Calculated properties

Q: What does the bands' velocities (r²SCAN, with PBEsol's spin-orbit correction) give for Sn2Te3 (R-3m)?
A: The Drude plasma energy at the r2SCAN level, with any correction for the spin-orbit interaction is 3.36 eV.

Q: What does the bands' velocities (r²SCAN, with PBEsol's spin-orbit correction) give for SrBi₃ (Pm-3m, No. 221)?
A: The Drude plasma energy at the r2SCAN level, with any correction for the spin-orbit interaction is 5.16 eV.